Calculated properties

Compound, Space group, Case, Theory, Remark, Result
Hf2ZrCrN4, Pmmm, -, DFT-PBEsol, -, volume 10.9 Å³ per atom
TlTaTeO6, P312, -, DFT-r2SCAN, -, mean Bader basin volume (Tl) 31.8 Å³; mean Bader basin volume (Ta) 9.3 Å³; mean Bader basin volume (Te) 8.7 Å³; mean Bader basin volume (O) 16.2 Å³
MgSO3·6H2O, R3, -, r²SCAN+rVV10, -, mean on site force constant (Mg) 180 N/m; mean on site force constant (H) 249 N/m; mean on site force constant (S) 698 N/m; mean on site force constant (O) 457 N/m
Ca2CdNSb, P4/mmm, constrained to the Ca2ZnNSb lattice, DFT-r2SCAN, -, lowest optical phonon at the zone centre (negative if imaginary) -62.44 cm⁻¹
Ba2Ca2SbTe2Cl, I4/mmm, -, r²SCAN+D4, doubtful: it includes the strain energy of another functional's geometry, energy of mixing from Ba4SbTe2Cl and Ca4SbTe2Cl in the I4/mmm structure 54.73 meV/atom
Ag2SnTiTe4, Fmm2, -, DFT-PBEsol, -, energy of formation -0.18 eV per atom
Tl6UO12, R-3, -, DFT-r2SCAN, -, density 10.18 g/cm³; energy above competing phases 5 meV/atom; cohesive energy 4.03 eV/atom
Ba6Ti5S15F, C2221, -, DFT-HSE06, -, calculated least direct gap 1.08 eV
ScNb2Mn3, P4/mmm, -, DFT-r2SCAN, -, lowest optical phonon at the zone centre (negative if imaginary) 76.04 cm⁻¹
HfZrTi2S8, C2/m, -, r²SCAN+D3(BJ), -, energy of formation -1.72 eV per atom
tantalum diarsenide (TaAs2), C2/m, -, DFT-r2SCAN, -, shear modulus 105 GPa; Young's modulus 254 GPa
CaZrSiO5, C2/c, "(110) surface, ending in O over CaSiO, O and O, from the bulk band edges", DFT-HSE06, -, surface ionization energy 7.90 eV
RbInBr6, P1, -, r²SCAN+rVV10, -, quadrupole coupling size (In) 45.9 MHz; highest NQR line (In) 7.59 MHz
YOs2P2, I4/mmm, -, DFT-HSE06, without LO-TO splitting, top optical phonon 477 cm⁻¹
LuPd2, Fd-3m, -, DFT-r2SCAN, -, volume 18.0 Å³ per atom
Hf3N4, C2/m, "P on N's site, site 4i at 0.38 0 0.11", r²SCAN with HSE06 band edges, further charges may be stable, transition level above valence band (+4/0) 1.20 eV; transition level below conduction band (+4/0) 0.68 eV
Ba3Mg7Pt4, C2/m, -, DFT-r2SCAN, -, interband ε2 (0.5 eV) 82; interband ε2 (0.75 eV) 49; interband ε2 (1 eV) 35; interband ε2 (1.25 eV) 27; interband ε2 (1.5 eV) 21; interband ε2 (2 eV) 14
Ga2SbP, I-42d, -, DFT-r2SCAN, -, mean Bader basin volume (Ga) 17.6 Å³; mean Bader basin volume (Sb) 34.6 Å³; mean Bader basin volume (P) 26.8 Å³
Sr2BiIn3O8, R3m, -, DFT-r2SCAN, -, powder d 5.25 pm/V; largest d with pump and harmonic polarised alike 10.5 pm/V; Miller ratio 0.170 pm/V
Ti2MoSb, P4/mmm, -, DFT-r2SCAN, -, magnetisation 0.050 T; spin polarisation at Fermi level -19 %
I4/mmm Th2N2Te(103) with a Fm-3m Pd(110) overlayer, -, -, r²SCAN+rVV10, -, shortest distance across 2.03 Å; interface dipole 0.976 eV
calcium indium sulfide (CaIn2S4), Cccm, -, DFT-r2SCAN, -, elastic constant (C11) 133 GPa; elastic constant (C12) 17.4 GPa; elastic constant (C13) 20.8 GPa; elastic constant (C22) 58.1 GPa; elastic constant (C23) 21.8 GPa; elastic constant (C33) 69.1 GPa
aluminum rubidium sulfate (RbAl(SO4)2), P-3m1, p-type carriers, HSE06 + spin-orbit coupling, -, Seebeck coefficient at 600 K (doping 1e+18 per cm³) 841 μV/K; Seebeck coefficient at 600 K (doping 1e+19 per cm³) 643 μV/K; Seebeck coefficient at 600 K (doping 1e+20 per cm³) 444 μV/K; Seebeck coefficient at 600 K (doping 1e+21 per cm³) 245 μV/K
Ir5CuGa4, P4/mmm, -, DFT-r2SCAN, -, mean Bader basin volume (Ir) 17.6 Å³; mean Bader basin volume (Cu) 9.8 Å³; mean Bader basin volume (Ga) 9.6 Å³
P4/nmm WO3(001) with a Fm-3m YH2(110) overlayer, -, -, r²SCAN+rVV10, this method failed a lab check: work of separation, work of separation 2.55 J/m²
Lu2ZrO5, Cmcm, interstitial Zr, DFT-HSE06, -, transition level above valence band (+3/+2) 4.07 eV; transition level below conduction band (+3/+2) 1.73 eV; transition level above valence band (+2/+1) 4.18 eV; transition level below conduction band (+2/+1) 1.61 eV
Mg5WIr6, Immm, -, DFT-r2SCAN, -, absorption of a small sphere in water (400 to 700 nm) 12 μm²/μm³; absorption of a small sphere in water (700 to 1350 nm) 5.3 μm²/μm³
YCuAs, P63/mmc, -, DFT-PBEsol, -, "resistivity times mean free path, ρλ (along c) 15.85 10⁻¹⁶ Ω m²"
CaGd2O4, Cmcm, -, DFT-r2SCAN, -, elastic constant (C11) 262 GPa; elastic constant (C12) 61.4 GPa; elastic constant (C13) 50.6 GPa; elastic constant (C22) 237 GPa; elastic constant (C23) 96.8 GPa; elastic constant (C33) 190 GPa
luzonite Ga3AlAs4, P-43m, -, DFT-r2SCAN, -, Frohlich mass (hole) 0.43 m_e; Frohlich mass (electron) 0.079 m_e
V2Mo5, C2/m, -, DFT-r2SCAN, -, superconducting temperature at other mu star (0.10) 0.00 K; superconducting temperature at other mu star (0.16) 0.00 K
Ga2CrMoO6, C2/c, -, r²SCAN+U, -, quadrupole coupling size (Cr) 7.18 MHz; highest NQR line (Cr) 3.64 MHz; field gradient Vzz (Mo) -3.40 ×10²¹ V/m²; field gradient's asymmetry (Mo) 0.27; quadrupole coupling size (Mo) 1.81 MHz; highest NQR line (Mo) 0.535 MHz